First-principles data

Ba3Bi2O6 (P-1)
functional: r2SCAN
average Bader volume per Ba atom: 25.4 Å^3
average Bader volume per Bi atom: 25.4 Å^3
average Bader volume per O atom: 17.4 Å^3

1:2 ordered perovskite barium magnesium niobate
functional: HSE06+D3
calculated band gap: 4.40 eV

Mn2CrGeS6 (R3), +1.5% uniaxial strain along [0001]
functional: PBEsol
cell volume per atom: 15.7 A^3/atom

Ba2SrO3 (Immm)
functional: r2SCAN
Fröhlich polaron constant α of conduction electrons: 2.91
polaronic binding energy of a conduction electron: 154 meV
polaron mass for electrons: 1.0 m₀
hole Fröhlich coupling constant: 5.16
binding energy of the hole polaron: 283 meV
average LO phonon energy: 51 meV